We ran r²SCAN with the coupling to phonons on Co1 Ga3 (P42/mnm) and found that its γ (r2SCAN, with SOC correction if any) is 2.60 mJ/(mol K²). In experiments on Co1 Ga3 (P42/mnm), the Sommerfeld coefficient is 2.5 mJ/(mol K²) (tetragonal).
We ran r²SCAN on Si1 Ti1 Zr1 (P4/nmm) and found that its distance to the convex hull is 9 meV per atom, its cohesive energy is 5.85 eV atom⁻¹, its density of states at the Fermi energy is 0.47 per eV per atom, its γ_band is 3.33 mJ/(mol K²) and its calculated density is 5.22 g cm⁻³.
When Au2 Ca1 Ga5 (C2/m) is calculated with r²SCAN, the distance to the convex hull is 79 meV per atom, the cohesive energy is 3.25 eV atom⁻¹, the density of states at the Fermi energy is 0.34 per eV per atom, the γ_band is 6.40 mJ/(mol K²), the calculated density is 8.47 g cm⁻³ and the formation energy with SOC is -0.369 eV atom⁻¹.
We ran PET-OMAD-S (machine-learned potential) on Hf1 Pd1 Si1 (Pnma) and found that its softest optical mode frequency at q = 0 (negative if unstable) is 104.4 1/cm, its mean linear expansion coefficient α at 300 K is 8.878 ppm/°C, its Grüneisen parameter at 300 K is 1.841, its C_p at 300 K is 69.21 J/(mol K) and its absolute entropy at 298.15 K is 91.05 J/(mol K).
We ran r²SCAN+U on Dy2NiMnO6 double perovskite and found that its molar heat capacity at constant volume at 50 K is 27 J/(mol K), its molar heat capacity at constant volume at 100 K is 74 J/(mol K), its molar heat capacity at constant volume at 200 K is 151 J/(mol K), its molar heat capacity at constant volume at 298 K is 192 J/(mol K), its molar heat capacity at constant volume at 600 K is 232 J/(mol K) and its molar heat capacity at constant volume at 1000 K is 243 J/(mol K).
When Ba1 Pt1 Te1 (P-6m2) is calculated with r²SCAN+rVV10, the distance to the convex hull is 123 meV per atom, the cohesive energy is 4.90 eV atom⁻¹, the density of states at the Fermi energy is 0.06 per eV per atom, the γ_band is 0.42 mJ/(mol K²), the calculated density is 8.89 g cm⁻³ and the formation energy with SOC is -1.244 eV atom⁻¹.
We ran PBEsol+DMFT on Al2 Ta1 Ti1 (P2/m) and found that its coefficient of the T-linear term in the electronic heat capacity is 9.948 mJ/(mol K²).
We ran r²SCAN+rVV10 on rock-salt TbBi (remark: 4f levels left out) and found that its distance to the convex hull is 0.0 meV per atom, its density of states at the Fermi energy is 0.12 per eV per atom, its γ_band is 0.56 mJ/(mol K²), its calculated density is 9.81 g cm⁻³ and its formation energy with SOC is -1.130 eV atom⁻¹.
When Ga21 Ni10 Yb4 (C2/m) is calculated with r²SCAN, the cohesive energy is 3.75 eV atom⁻¹, the density of states at the Fermi energy is 0.46 per eV per atom, the γ_band is 37.8 mJ/(mol K²), the calculated density is 8.69 g cm⁻³ and the formation energy with SOC is -0.497 eV atom⁻¹.
When Ge1 Pd1 Se4 (P2/m) is calculated with PBEsol+DMFT, the coefficient of the T-linear term in the electronic heat capacity is 2.340 mJ/(mol K²).
We ran r²SCAN on Mo2 Nb1 V1 (Pmma) and found that its distance to the convex hull is 27 meV per atom, its cohesive energy is 5.69 eV atom⁻¹, its density of states at the Fermi energy is 0.62 per eV per atom, its γ_band is 5.84 mJ/(mol K²) and its calculated density is 8.98 g cm⁻³.
We ran r²SCAN on Al1 Ru1 Sc1 (Pnma) and found that its distance to the convex hull is 58 meV per atom, its cohesive energy is 5.27 eV atom⁻¹, its density of states at the Fermi energy is 0.58 per eV per atom, its γ_band is 4.08 mJ/(mol K²) and its calculated density is 5.69 g cm⁻³.